r2SCAN+SOC gives n-type carriers in Ti₂TlC MAX phase (remark: The undoped crystal's own electrons and holes change the coefficient by 10 μV/K or more up to 10²¹ per cm³ at 300 K, up to 10²¹ at 600 K and up to 10²¹ at 900 K, and the second set's often at heavier doping and lower temperature too. Those values, of which some even have their sign reversed, hang on the overlap, and on giving electrons and holes the same relaxation time. r2SCAN can close a real gap. HSE06 gives these bands no gap) a Seebeck coefficient at 900 K and a carrier concentration of 1e+18 cm⁻³ of 29 μV K⁻¹, a Seebeck coefficient at 900 K and a carrier concentration of 1e+19 cm⁻³ of 29 μV K⁻¹, a Seebeck coefficient at 900 K and a carrier concentration of 1e+20 cm⁻³ of 29 μV K⁻¹ and a Seebeck coefficient at 900 K and a carrier concentration of 1e+21 cm⁻³ of 28 μV K⁻¹.